Calculated properties

ordered AlSe0.5S0.5 [P-6m2, No. 187] by PBE+D3(BJ) → unit cell volume 182.7 Å³, number of atoms in the cell 8
SrPbI [P4/nmm] by DFT (r2SCAN) → unit cell volume (Z = 2) 217.5 Å³
Ta2BS2 [P-3m1] by DFT-PBE → unit cell volume (5 atoms) 92.00 Å³, volume per atom 18.40 Å³
AgLa3GeSe7 [P63, No. 173] by r2SCAN+rVV10 → unit cell volume (24 atoms) 622.3 Å³
rock-salt HfN [Fm-3m] by DFT-PBE → unit cell volume 92.07 Å³, number of formula units Z 4, volume per atom 11.51 Å³
TaNb11 [Cmmm, No. 65] by GFN1-xTB (tight binding) → unit cell volume (Z = 2) 452.2 Å³, volume per atom 18.84 Å³
NiPt3GeSi3 [Pm, No. 6] by DFT-PBEsol → unit cell volume 115.8 Å³, number of formula units Z 1, volume per atom 14.48 Å³
SnAlCuSc [Pmmm, No. 47] by DFT (r2SCAN) → unit cell volume 71.06 Å³, number of atoms in the cell 4, volume per atom 17.76 Å³
AlNbHf2 [Cmcm, No. 63] by HISS → unit cell volume (16 atoms) 310.9 Å³
ordered AlP0.5As0.5 [R3m, No. 160] by PW91 → unit cell volume (hexagonal axes) 265.6 Å³, number of atoms in the cell 12
Te4AsP3Cl4 [P3m1] by PET-MAD-S 1.6+D3(BJ) (machine-learned potential) (remark: doubtful: it relaxed to a cell whose proportions differ from the given one's by over 8%) → unit cell volume (Z = 1) 306.6 Å³
GaZr3N [Cmcm, No. 63] by r2SCAN+D3(BJ)-ATM → unit cell volume 340.3 Å³, number of atoms in the cell 20
MgCuAl [Imma] by r2SCAN+SOC → unit cell volume 186.7 Å³, number of formula units Z 4
hexagonal Laves phase Fe2Sc [P63/mmc, No. 194] by hybrid DFT (HSE06) → unit cell volume 189.1 Å³, number of atoms in the cell 12, volume per atom 15.76 Å³
NiFe2Mn [R-3m, No. 166] by DFT-PBEsol (remark: doubtful) → unit cell volume (hexagonal axes) 123.8 Å³, number of formula units Z 3
CaH4O2Br2 [C2/m, No. 12] by MACE-MPA-0 (machine-learned potential) (remark: doubtful) → unit cell volume 349.9 Å³, number of formula units Z 2